[SevenNet-l3i5+D3(BJ) (machine-learned potential)] CaSr4S5 (I4/mmm): cell volume = 520.9 Å³, number of formula units Z = 2, volume per atom = 26.04 Å³
[DFT (PBEsol)] TaBaO3 (Pm-3m): cell volume V = 67.45 Å³, number of formula units Z = 1, volume per atom = 13.49 Å³
[DFT (PBEsol)] GaInAs2 (Pmm2): cell volume V (4 atoms) = 82.25 Å³
[r2SCAN meta-GGA] Fe4AlGeO8 (P213): volume of the unit cell (Z = 4) = 576.2 Å³, volume per atom = 10.29 Å³
[r2SCAN meta-GGA] InCu2LuO4 (R-3m): volume of the unit cell (hexagonal axes, Z = 3) = 337.9 Å³
[PET-MAD-S 1.6 (machine-learned potential)] InAu3 (Pmmn): unit cell volume = 149.3 Å³, number of formula units Z = 2
[r2SCAN meta-GGA] PtPd3V4 (Fmm2): unit cell volume (Z = 4) = 447.2 Å³
[DFT (PBEsol)] La4As2TeS (Imma): unit cell volume (32 atoms) = 915.2 Å³
[DFT-LDA] beta-Sn (I4_1/amd): unit cell volume = 106.8 Å³, number of atoms in the cell = 4
[PET-OMat-S (machine-learned potential)] AlCoPtTi (P4mm): unit-cell volume (Z = 1) = 56.52 Å³
[r2SCAN meta-GGA] Au3La3Ca4 (P6_3mc): cell volume (Z = 2) = 647.4 Å³
[SevenNet-0 (machine-learned potential)] K6H2ClF3 (Cm): unit cell volume (24 atoms) = 552.8 Å³, volume per atom = 23.03 Å³
[r2SCAN meta-GGA] In5CuY (P4/mmm): cell volume = 162.0 Å³, number of atoms in the cell = 7
[HSEsol] AuTlS2 (Pmmm): unit-cell volume = 99.64 Å³, number of atoms in the cell = 4
[r2SCAN meta-GGA] Sn4S3Se (C2/m): unit cell volume = 402.3 Å³, number of atoms in the cell = 16
[MACE-MPA-0 (machine-learned potential)] Ba3SiO (Imma): cell volume = 624.9 Å³, number of formula units Z = 4